First-principles data

DFT-HSE06 gives orthorhombic CaVO<sub>3</sub> a unit cell volume of 214.0 Å³, a number of formula units Z of 4 and a volume per atom of 10.70 Å³.

DFT-PBE predicts that Au<sub>2</sub>CuSn in P-6m2, hexagonal has a conventional cell volume (Z = 1) of 83.03 Å³ and a volume per atom of 20.76 Å³.

DFT-r2SCAN predicts that perovskite LaRhO<sub>3</sub> has a volume of the unit cell of 250.8 Å³ and a number of formula units Z of 4.

DFT-r2SCAN predicts that Rh<sub>4</sub>Ir<sub>3</sub>Zn in C2/m, monoclinic has a unit cell volume of 221.4 Å³ and a number of atoms in the cell of 16.

DFT-HSE06 predicts that AlIn<sub>3</sub>PAsSb<sub>2</sub> in Amm2, orthorhombic has a conventional cell volume of 469.4 Å³, a number of formula units Z of 2 and a volume per atom of 29.34 Å³.

PET-OMat-S+D3(BJ) (machine-learned potential) predicts that Li<sub>2</sub>BaS<sub>2</sub> in P-3m1, trigonal has a unit cell volume (5 atoms) of 109.4 Å³.

DFT-r2SCAN gives Mg<sub>3</sub>MnO<sub>4</sub> in Cmmm, orthorhombic (remark: not the ground state) a unit cell volume of 155.7 Å³, a number of formula units Z of 2 and a volume per atom of 9.732 Å³.

DFT-PBEsol predicts that Cu2AlGaSe4 in I-4 has a unit cell volume of 342.0 Å³ and a number of atoms in the cell of 16.